First-principles data

Be3Al4O9 (space group Cm) by DFT-PBE → net magnetic moment 0.00 μB/formula unit
Sc2Mg2Pt (space group I4/mmm) by DFT-r2SCAN → net magnetic moment 0.00 μB/formula unit
LiTlAl2Te4 (space group I422) by r²SCAN+rVV10 → net magnetic moment 0.00 μB/formula unit
inverse Heusler Mn2CoGe by DFT (LDA) → net magnetic moment 3.00 μB/formula unit
Cr4Zn2CS (space group P-3m1) by BLYP (remark: not the ground state) → net magnetic moment 2.08 μB/formula unit
CdI2-type cobalt(II) bromide by DFT-PBE (remark: in its own antiferromagnetic order) → net magnetic moment 0.00 μB/formula unit
VRh5Pt6 (space group Immm) by DFT-r2SCAN → net magnetic moment 0.54 μB/formula unit
RuPt8Ga7Sn8 (space group F-43m) by DFT-r2SCAN → net magnetic moment 0.89 μB/formula unit